Simulation summary

LaPd2Ga3 (space group P6/mmm), on the lattice of LaCu2Ga3 by LAK => electronic density of states near the Fermi level (within about 0.2 eV) 0.415 states/eV per atom
V5Cr4Ni (space group P4/mmm), (110) slab, 6.1 Å slab by r2SCAN => electronic density of states near the Fermi level (within about 0.2 eV) 1.215 states/eV per atom
PbHgS2 (space group P3m1), on the lattice of SnHgS2 by LDA => electronic density of states near the Fermi level (within about 0.2 eV) 0.134 states/eV per atom
Pd5Ag2Te (space group I4mm), +1.2% [001] uniaxial strain by LDA => electronic density of states near the Fermi level (within about 0.2 eV) 0.505 states/eV per atom
CsCl-type nickel monoaluminide, -2% [110] uniaxial strain by r2SCAN => electronic density of states near the Fermi level (within about 0.2 eV) 0.404 states/eV per atom, average v_F 7.122 10⁵ m/s, ΔE vs. the undeformed cell 4.022 meV per atom, uniaxial stress (tension positive) -5.280 GPa
Ir3PtGa4 (space group P4/mmm) by PBEsol => electronic density of states near the Fermi level (within about 0.2 eV) 0.243 states/eV per atom, G_VRH 59.60 GPa, VRH Young's modulus 164.5 GPa, C11 388.4 GPa, C12 110.9 GPa, C13 195.3 GPa
ScRhAu2 (space group I4/mmm) by r2SCAN => electronic density of states near the Fermi level (within about 0.2 eV) 0.347 states/eV per atom, average v_F 4.087 10⁵ m/s, orientationally averaged unscreened plasma frequency 3.530 eV, in-plane Drude plasma frequency 2.922 eV, c-axis unscreened plasma energy 4.507 eV, mean ρ_0 × λ over crystal directions 22.82 10⁻¹⁶ Ω m²
Si3C (space group P-4m2), +1.6% biaxial strain in the (001) plane, other dimensions held by M06-SX => electronic density of states near the Fermi level (within about 0.2 eV) 0.032 states/eV per atom
CuMoF6 (space group R-3) by r2SCAN => electronic density of states near the Fermi level (within about 0.2 eV) 0.512 states/eV per atom, spin polarization near the Fermi level 100 %, largest single-site spin moment (m_max) 1.309 μ_B
L12 Pt3Ag, +1% [110] uniaxial strain by PBEsol (remark: doubtful) => electronic density of states near the Fermi level (within about 0.2 eV) 0.918 states/eV per atom
ordered Ge0.5Si3.5C (space group Imm2) by PBEsol => electronic density of states near the Fermi level (within about 0.2 eV) 0.093 states/eV per atom
Nb5Se4 (space group I4/m) by mBEEF => electronic density of states near the Fermi level (within about 0.2 eV) 0.514 states/eV per atom